| Crystal | Space group | Functional | Result |
|---|---|---|---|
| Ba2SiTe2S2 | P21/m | r2SCAN+rVV10 | energy above the convex hull 0.0 meV per atom; cohesive energy per atom 4.55 eV/atom; theoretical density 4.70 g cm⁻³; ΔE_f with SOC -1.630 eV/atom |
| EuSbO2Cl | Cmcm, #63 | r²SCAN | energy above the convex hull 8 meV per atom; cohesive energy per atom 4.61 eV/atom; theoretical density 6.16 g cm⁻³; ΔE_f with SOC -2.263 eV/atom |
| C6H9NO5S | P2_1, #4 | r2SCAN+rVV10 | energy above the convex hull 155 meV per atom; cohesive energy per atom 4.64 eV/atom; theoretical density 1.74 g cm⁻³ |
| K2CdHfSe4 | P2/m, #10 | r2SCAN+rVV10 | energy above the convex hull 17 meV per atom; cohesive energy per atom 3.93 eV/atom; theoretical density 5.36 g cm⁻³; ΔE_f with SOC -1.339 eV/atom |
| Ni3PoO6 | R3, #146 | r2SCAN+U | energy above the convex hull 34 meV per atom; theoretical density 7.30 g cm⁻³; ΔE_f with SOC -1.000 eV/atom |
| K2NaNpF6 | P2_1/c, #14 | r²SCAN | energy above the convex hull 55 meV per atom; cohesive energy per atom 4.64 eV/atom; theoretical density 4.31 g cm⁻³; ΔE_f with SOC -3.368 eV/atom |
| MgAl2Br8 | C2/c, #15 | r2SCAN+rVV10 | energy above the convex hull 0.0 meV per atom; cohesive energy per atom 3.30 eV/atom; theoretical density 3.58 g cm⁻³ |
| C11H11BrN2O2 | P2_1, #4 | r2SCAN+rVV10 | energy above the convex hull 245 meV per atom; cohesive energy per atom 4.90 eV/atom; theoretical density 1.71 g cm⁻³ |
| ordered Na0.5Li0.5GdF4 | Cmcm, #63 | r²SCAN | energy above the convex hull 24 meV per atom; cohesive energy per atom 5.43 eV/atom; theoretical density 5.21 g cm⁻³ |
| NaCaCeCl6 | P-31c, #163 | r2SCAN+U | energy above the convex hull 38 meV per atom; theoretical density 2.62 g cm⁻³ |
| Ca2YWO6 | P21/c | r2SCAN+U | energy above the convex hull 61 meV per atom; theoretical density 5.74 g cm⁻³ |
| Ca4AsNTe | Cmcm | r2SCAN+rVV10 | energy above the convex hull 8 meV per atom; cohesive energy per atom 4.24 eV/atom; theoretical density 3.67 g cm⁻³; ΔE_f with SOC -1.489 eV/atom |